Calculated properties

## low-cristobalite AlPO4 in C2221
SevenNet-0 (machine-learned potential) results
unit cell volume (Z = 4): 379.7 Å³

## In2OSc6 in Fm-3m
DFT-PBEsol results
unit cell volume: 698.2 Å³
number of formula units Z: 4
volume per atom: 19.40 Å³

## AlCa2CoO5 in P1
DFT-r2SCAN results
remark: not the ground state
unit cell volume: 208.0 Å³
number of formula units Z: 2
volume per atom: 11.56 Å³

## C4HfNbTi2 in P4mm
DFT-r2SCAN results
unit cell volume (Z = 1): 88.44 Å³
volume per atom: 11.06 Å³

## Sn3Si3N8 in P-6
DFT-PBEsol results
unit cell volume (14 atoms): 183.4 Å³

## AuIr2Si2 in I4/mmm
DFT-r2SCAN results
unit cell volume: 153.1 Å³
number of atoms in the cell: 10

## ordered Zr0.5Ti0.5N in R-3m
OFR2 results
unit cell volume (hexagonal axes): 128.2 Å³
number of atoms in the cell: 12

## Ag2GaS4Sn in I-4
DFT-r2SCAN results
unit cell volume (Z = 2): 383.4 Å³

## CaMgS2 in R-3m
DFT-r2SCAN results
unit cell volume (hexagonal axes, Z = 3): 242.9 Å³

## NiPt5Rh4 in P3m1
PET-OMat-S (machine-learned potential) results
unit cell volume: 146.9 Å³
number of formula units Z: 1

## AgPd4 in R-3m
PET-OMAD-S (machine-learned potential) results
unit cell volume (hexagonal axes, Z = 3): 223.4 Å³

## CrMnO6Ti2 in R3
DFT-PBEsol results
unit cell volume (hexagonal axes): 304.4 Å³
number of atoms in the cell: 30

## NZr2 in Pnnm
TM results
unit cell volume: 96.25 Å³
number of atoms in the cell: 6

## Al4PtSi in P4/mmm
r²SCAN+rVV10 results
unit cell volume: 103.6 Å³
number of atoms in the cell: 6

## Zr4CAs4 in I4/mmm
MACE-MPA-0+D3(BJ) (machine-learned potential) results
unit cell volume (18 atoms): 458.0 Å³
volume per atom: 25.44 Å³

## AgCaIn2 in Cmcm
DFT-HSE06 results
unit cell volume (16 atoms): 391.9 Å³

## AsBeHf in P4/nmm
DFT-r2SCAN results
unit cell volume (Z = 2): 92.10 Å³
volume per atom: 15.35 Å³

## S3W in P4/nmm
HSE12 results
unit cell volume (8 atoms): 254.0 Å³

## O'3-NaNiO2 in C2/m
PET-OMat-S (machine-learned potential) results
remark: not the ground state
unit cell volume: 81.83 Å³
number of atoms in the cell: 8

## AlHf2LiO6 in Pmm2
DFT-PBEsol results
unit cell volume (Z = 1): 125.2 Å³
volume per atom: 12.52 Å³

## Ti2Ni4P3 in Pm
r²SCAN+rVV10 results
unit cell volume: 320.5 Å³
number of atoms in the cell: 27

## C14H14F2N2OZn in P-1
HSE06+D3 results
unit cell volume (Z = 2): 647.2 Å³
volume per atom: 9.517 Å³

## AgP2Sr2Zn in P-6m2
DFT-PBEsol results
unit cell volume: 133.7 Å³
number of formula units Z: 1

## BaPd2S4 in P21/m
r²SCAN+rVV10 results
unit cell volume: 307.9 Å³
number of atoms in the cell: 14
volume per atom: 21.99 Å³